Simulation summary

With HSE06 hybrid DFT, we obtain for RbTaSCl4 (C2) (+1% biaxial strain in the (010) plane) a computed bandgap of 3.47 eV.
With HSE06 hybrid DFT, we obtain for magnesium monosulfide (F-43m) a computed bandgap of 4.59 eV.
Calculations on Sc3AlO6 (R-3) with HSE06 hybrid DFT yield a computed bandgap of 6.29 eV.
Calculations on Ag3PSe4 (I-42m) with HSE06 hybrid DFT yield a computed bandgap of 1.28 eV.
With PBEsol+DMFT, we obtain for the V2Ni3(001) surface (Cmcm) (6.1 Å film) a computed bandgap of 0.00 eV.
Calculations on Rb2CuF6 (I4/mmm) with r2SCAN meta-GGA yield a computed bandgap of 0.37 eV.
Calculations on SrCaCuZn (R3m) with r²SCAN+rVV10 yield a computed bandgap of 0.00 eV.
Calculations on SrYIn (Pnma) with HSE06 hybrid DFT yield a computed bandgap of 0.21 eV.